{"formula": "ZnMn2O3", "sg": "C2/m", "xc": "DFT-r2SCAN", "M_tot [μB per formula unit]": 0.00}
{"formula": "RaCaRh2H6", "sg": "P4/mmm", "xc": "DFT-r2SCAN", "M_tot [μB per formula unit]": 0.00}
{"formula": "Ca2MnSn2O7", "sg": "P-42_1m", "xc": "DFT-r2SCAN", "M_tot [μB per formula unit]": 0.00}
{"formula": "Cs3FeI4F", "sg": "Cm", "xc": "r²SCAN+U", "remark": "the magnetic order is undecided", "M_tot [μB per formula unit]": 4.00}
{"formula": "Rb2PtS", "sg": "Cmcm", "xc": "DFT-HSE06", "M_tot [μB per formula unit]": 0.00}
{"formula": "KSr4Al3(BO3)6", "sg": "R-3", "xc": "DFT-r2SCAN", "M_tot [μB per formula unit]": 0.00}
{"formula": "Ba2CuZrN3", "sg": "P4/nmm", "xc": "r²SCAN+rVV10", "M_tot [μB per formula unit]": 0.00}
{"formula": "BeZnSi2P4", "sg": "Pc", "xc": "DFT-HSE06", "M_tot [μB per formula unit]": 0.00}